When K2ClBr (R-3m) is calculated with PBEsol, the volume of the conventional unit cell (hexagonal axes) is 393.3 Å³ and the number of formula units Z is 3.

When rutile TiO2 (P42/mnm) is calculated with r2SCAN, the unit cell volume is 62.71 Å³, the number of formula units Z is 2 and the volume per atom is 10.45 Å³.

We ran LDA on WAs (I41md) and found that its volume of the unit cell (Z = 4) is 125.7 Å³ and its volume per atom is 15.71 Å³.

When WAs2 (P63/mmc) is calculated with HSE06, the unit cell volume is 113.4 Å³ and the number of formula units Z is 2.

When Ag3Ge2Si3P6 (I-43m) is calculated with r2SCAN, the unit cell volume (56 atoms) is 1066 Å³.

When NbPtS2Se2 (Pm) is calculated with r²SCAN+D3(BJ), the unit cell volume is 123.4 Å³ and the number of formula units Z is 1.

We ran PET-OMat-S (machine-learned potential) on antiperovskite Ni3InN and found that its cell volume V is 57.79 Å³, its number of atoms in the cell is 5 and its volume per atom is 11.56 Å³.

We ran GFN1-xTB (tight binding) on ZrSi4C5 (R3m) and found that its conventional cell volume (hexagonal axes) is 371.4 Å³ and its number of formula units Z is 3.

We ran SevenNet-0 (machine-learned potential) on MgIn3 (Cmmm) (remark: doubtful: it relaxed to a cell whose proportions differ from the given one's by over 8%) and found that its unit cell volume is 205.7 Å³ and its number of formula units Z is 2.

We ran MACE-MPA-0 (machine-learned potential) on D023 HfAl3 (I4/mmm) and found that its unit cell volume is 270.7 Å³ and its number of formula units Z is 4.

When PbSnTe2 (R-3m) is calculated with r²SCAN+rVV10, the unit cell volume (hexagonal axes, Z = 3) is 397.6 Å³.

We ran r2SCAN on Ga4Al4AsPSb6 (Cm) and found that its unit cell volume is 875.7 Å³, its number of formula units Z is 2 and its volume per atom is 27.37 Å³.

When ScMn2Fe4Ga4Ge2 (Immm) is calculated with r2SCAN, the unit cell volume is 360.6 Å³, the number of atoms in the cell is 26 and the volume per atom is 13.87 Å³.

When Cs2ZnBrF3 (Pnma) is calculated with r²SCAN+rVV10, the unit cell volume is 702.8 Å³, the number of formula units Z is 4 and the volume per atom is 25.10 Å³.

We ran PET-OMAD-S (machine-learned potential) on SnSiS4 (I-4) and found that its conventional cell volume is 297.8 Å³ and its number of formula units Z is 2.

When BaSm2CuO5 (Pnma) is calculated with BLYP, the unit cell volume (Z = 4) is 556.9 Å³.

We ran r²SCAN+rVV10 on CsK2CdI5 (I4/mcm) and found that its unit cell volume (Z = 4) is 1505 Å³.

We ran r2SCAN on scheelite-type KTcO4 and found that its unit cell volume is 401.3 Å³ and its number of formula units Z is 4.

When ZnCdS2 (P-4m2) is calculated with PBE, the unit cell volume is 91.91 Å³ and the number of atoms in the cell is 4.

We ran r2SCAN on Nb3PS3 (P63/m) and found that its unit-cell volume (14 atoms) is 275.0 Å³.

We ran MACE-MPA-0 (machine-learned potential) on Y4GaSi3 (Cm) and found that its unit cell volume is 356.4 Å³, its number of formula units Z is 2 and its volume per atom is 22.28 Å³.

We ran PBEsol on Pb2ZrTiO6 (P4mm) and found that its unit cell volume is 134.3 Å³, its number of atoms in the cell is 10 and its volume per atom is 13.43 Å³.

We ran r2SCAN on KCuCO3 (Ibca) and found that its unit cell volume is 641.8 Å³, its number of formula units Z is 8 and its volume per atom is 13.37 Å³.

When Cs3Li2Te2 (I4/mmm) is calculated with r²SCAN+rVV10, the conventional cell volume (Z = 2) is 590.0 Å³ and the volume per atom is 42.14 Å³.

When BaS (P63/mmc) is calculated with r²SCAN+rVV10, the cell volume is 128.4 Å³ and the number of atoms in the cell is 4.

When SrScAu4Zn2 (R-3m) is calculated with r2SCAN, the unit-cell volume (hexagonal axes) is 490.1 Å³, the number of formula units Z is 3 and the volume per atom is 20.42 Å³.

We ran r2SCAN on CoGeTe (P21/c) and found that its unit cell volume is 215.4 Å³ and its number of formula units Z is 4.

We ran HISS on CaMgAu2 (P4/mmm) and found that its unit cell volume is 84.25 Å³ and its number of formula units Z is 1.

When HfSn2GeO8 (Imm2) is calculated with BEEF-vdW, the cell volume is 288.1 Å³ and the number of atoms in the cell is 24.

When Ge is calculated with r²SCAN+D3, the unit cell volume is 180.2 Å³ and the number of atoms in the cell is 8.

We ran r²SCANh on CsTlTiCl5Br (Imm2) and found that its unit cell volume (18 atoms) is 526.5 Å³ and its volume per atom is 29.25 Å³.

When Fe2OF3 (Cm) is calculated with r²SCAN+U, the conventional cell volume (24 atoms) is 280.1 Å³.